Computed values

| crystal | symmetry | method | remark | result |
|---|---|---|---|---|
| Au1 Cu4 Zr1 | F-43m, No. 216 | PET-MAD-S 1.6 (machine-learned potential) | - | conventional cell volume 329.5 Å³; number of atoms in the cell 24 |
| Ir1 Sb1 Te1 | P2_13, No. 198 | HSE06 hybrid DFT | - | cell volume V (12 atoms) 263.0 Å³ |
| Cd6 S5 Te1 | R3, No. 146 | Stillinger-Weber (force field) | - | cell volume V (hexagonal axes, 36 atoms) 943.5 Å³ |
| Cs1 K1 S1 | R-3m, No. 166 | HSE06 hybrid DFT | - | volume of the unit cell (hexagonal axes, Z = 6) 718.8 Å³ |
| Pt1 S6 Sn2 | C2/m, No. 12 | r²SCAN+rVV10 | - | volume of the conventional unit cell 391.3 Å³; number of formula units Z 2 |
| Cd2 Pb1 S4 Sn1 | Pmmm, No. 47 | SevenNet-l3i5 (machine-learned potential) | - | unit-cell volume 186.8 Å³; number of formula units Z 1; volume per atom 23.35 Å³ |
| Cu2 S1 Se1 | R-3m, No. 166 | PET-OMat-S (machine-learned potential) | - | conventional cell volume (hexagonal axes, 12 atoms) 187.1 Å³ |
| Ge1 In1 Te3 | P-31m, No. 162 | HSE06+D3 | - | cell volume 297.0 Å³; number of atoms in the cell 10 |
| B2 Ir2 Sc1 Ti2 | Cmmm, No. 65 | r2SCAN meta-GGA | - | unit-cell volume (Z = 2) 176.3 Å³ |
| O4 Si1 Sn1 | Cmmm, No. 65 | PET-OMat-S+D3(BJ) (machine-learned potential) | - | volume of the unit cell 120.6 Å³; number of formula units Z 2 |
| cubic perovskite yttrium orthoaluminate | Pm-3m, No. 221 | CHGNet 0.3.0 (machine-learned potential) | - | volume of the conventional unit cell 51.24 Å³; number of atoms in the cell 5 |
| Fe3 Mn1 Ni1 Pd3 | Pmm2, No. 25 | DFT (PBEsol) | - | unit cell volume 102.7 Å³; number of formula units Z 1; volume per atom 12.84 Å³ |
| La3Al2Si4 | C2/m | r2SCAN meta-GGA | - | volume of the conventional unit cell (18 atoms) 406.6 Å³; volume per atom 22.59 Å³ |
| rhombohedral BFO | R3c, No. 161 | PET-OMat-S+D3(BJ) (machine-learned potential) | - | volume of the unit cell (hexagonal axes, 30 atoms) 377.4 Å³ |
| BiInAsSb | R3m | DFT (PBEsol) | - | cell volume V (hexagonal axes) 322.6 Å³; number of atoms in the cell 12; volume per atom 26.88 Å³ |
| Pd1 Ta1 | P4/nmm, No. 129 | EAM (force field) | doubtful: it relaxed to a cell whose proportions differ from the given one's by over 8% | unit cell volume 68.58 Å³; number of atoms in the cell 4 |